Computed values

DFT (r2SCAN) run on Cs5InTa6F36 (cesium indium tantalum fluoride) (space group #1) finished: unit-cell volume = 859.2 Å³, number of atoms in the cell = 48
DFT (r2SCAN) run on intermetallic Co5Pt4 (space group #63) finished: unit-cell volume = 472.3 Å³, number of atoms in the cell = 36, volume per atom = 13.12 Å³
GFN1-xTB (tight binding) run on GaAl2BP4 (space group R3m) finished: unit-cell volume (hexagonal axes, Z = 3) = 465.2 Å³, volume per atom = 19.38 Å³
DFT (LDA) run on Zr4PdAu (space group P4/mmm) finished: unit-cell volume = 116.4 Å³, number of atoms in the cell = 6, volume per atom = 19.40 Å³
optB88-vdW run on TaInSe2 (tantalum indium selenide) (space group #187) finished: unit-cell volume = 98.06 Å³, number of formula units Z = 1
BEEF-vdW run on Sr2MoWO6 (space group P-1) finished: unit-cell volume (10 atoms) = 130.5 Å³, volume per atom = 13.05 Å³
DFT (r2SCAN) run on Mg3W2TeO12 (space group #13) finished: unit-cell volume (36 atoms) = 394.9 Å³
SevenNet-l3i5 (machine-learned potential) run on BiGaO3 (bismuth gallium oxide) (space group #161) finished: unit-cell volume (hexagonal axes, 30 atoms) = 376.2 Å³, volume per atom = 12.54 Å³
DFT (PBEsol) run on Ru2Co2PdSi10 (ruthenium cobalt palladium silicide) (space group #160) finished: unit-cell volume (hexagonal axes) = 629.9 Å³, number of atoms in the cell = 45, volume per atom = 14.00 Å³
DFT (PBEsol) run on In2SbAs (space group P-4m2) finished: unit-cell volume (4 atoms) = 125.5 Å³, volume per atom = 31.37 Å³
r²SCAN+rVV10 run on C15H12N4O4 (space group #2) finished: unit-cell volume = 634.9 Å³, number of formula units Z = 2
rMS-RPBEl run on BaSbAs (space group #38) finished: unit-cell volume (12 atoms) = 396.6 Å³